| Compound | Space group | Theory | Result |
|---|---|---|---|
| Chevrel-phase Mo3S4 | - | r2SCAN | conventional cell volume (hexagonal axes, 42 atoms) 810.6 Å³ |
| Y4AsS3 | R-3m | r2SCAN | conventional cell volume (hexagonal axes) 528.0 Å³; number of formula units Z 3; volume per atom 22.00 Å³ |
| Cr6CoRu | Pm-3 | SevenNet-0 (machine-learned potential) | conventional cell volume (8 atoms) 95.64 Å³; volume per atom 11.95 Å³ |
| B1 CdTe | - | r2SCAN | conventional cell volume 224.0 Å³; number of atoms in the cell 8 |
| alpha-cristobalite-like CO2 | - | PET-OMAD-S (machine-learned potential) | conventional cell volume (12 atoms) 90.33 Å³; volume per atom 7.528 Å³ |
| LaAuAl2 | C2/m | PBEsol | conventional cell volume 175.4 Å³; number of atoms in the cell 8; volume per atom 21.93 Å³ |
| RbYBeTe3 | Cmcm | r²SCAN+rVV10 | conventional cell volume 789.1 Å³; number of atoms in the cell 24; volume per atom 32.88 Å³ |
| CdI2-type Zn(OH)2 | - | r²SCAN+D4 | conventional cell volume 39.75 Å³; number of atoms in the cell 5 |
| Sn4NF4Cl | Cm | LDA | conventional cell volume 375.0 Å³; number of formula units Z 2 |
| DyScTe2 | R-3m | SevenNet-0 (machine-learned potential) | conventional cell volume (hexagonal axes, Z = 3) 328.1 Å³; volume per atom 27.35 Å³ |
| KNa2P | Fm-3m | PBEsol+D3 | conventional cell volume (16 atoms) 352.7 Å³; volume per atom 22.04 Å³ |
| RbCdAs | P63/mmc | r²SCAN+rVV10 | conventional cell volume 188.6 Å³; number of atoms in the cell 6; volume per atom 31.43 Å³ |
| α-hexacelsian (BaAl2Si2O8) | - | LDA | conventional cell volume (Z = 1) 184.6 Å³; volume per atom 14.20 Å³ |
| RbKBrI | P4/mmm | revPBE+D3 | conventional cell volume 190.6 Å³; number of formula units Z 1 |
| ordered RbCl0.5Br0.5 | P4/mmm | PBE | conventional cell volume 137.8 Å³; number of atoms in the cell 4 |
| In4AlPSb4 | I-4m2 | PBEsol | conventional cell volume 629.8 Å³; number of formula units Z 2 |
| Ti3SnC2 MAX phase | P63/mmc | r2SCAN | conventional cell volume (12 atoms) 159.2 Å³ |
| HfMoSi2C4 | P3m1 | r2SCAN | conventional cell volume 98.69 Å³; number of formula units Z 1 |
| Li4ZrS4 | I-42m | SCAN+rVV10 | conventional cell volume 386.8 Å³; number of atoms in the cell 18 |
| c-Hf3N4 | - | rev-vdW-DF2 | conventional cell volume 299.0 Å³; number of formula units Z 4; volume per atom 10.68 Å³ |
| HfTa2Mo3C6 | P4/mmm | optPBE-vdW | conventional cell volume (Z = 1) 133.6 Å³; volume per atom 11.14 Å³ |
| ZnInGaTe4 | C2 | r2SCAN | conventional cell volume (14 atoms) 454.5 Å³ |
| V2F | Fmmm | PBE | conventional cell volume (12 atoms) 153.1 Å³; volume per atom 12.76 Å³ |
| LiBa2ScSi2 | Ibam | r²SCAN+rVV10 | conventional cell volume 681.8 Å³; number of formula units Z 4 |